Simulation summary

crystal & space group & method & result \\
\hline
Li3BiSe3S & Cm & PET-MAD-S 1.6 (machine-learned potential) & volume of the unit cell 400.5 Å³; number of atoms in the cell 16 \\
LaAlSiO & P63mc & r2SCAN & volume of the unit cell 158.1 Å³; number of formula units Z 2 \\
tetragonal TiPdNi2Ge2 & P4mm & PBEsol & volume of the unit cell (Z = 1) 81.60 Å³ \\
hexagonal Ca2Mn12P7 & P-6 & r2SCAN & volume of the unit cell (Z = 1) 303.9 Å³ \\
tetragonal strontium titanium oxide & P4mm & PBE+SOC & volume of the unit cell 61.34 Å³; number of formula units Z 1; volume per atom 12.27 Å³ \\
triclinic AuGaTe3 & P-1 & PBEsol & volume of the unit cell 288.4 Å³; number of formula units Z 2 \\
rhombohedral barium telluride & R-3m & r²SCAN+rVV10 & volume of the unit cell (hexagonal axes, 54 atoms) 2329 Å³; volume per atom 43.13 Å³ \\
tetragonal Ag2ZnPbS4 & I-4 & GAM & volume of the unit cell 410.8 Å³; number of atoms in the cell 16 \\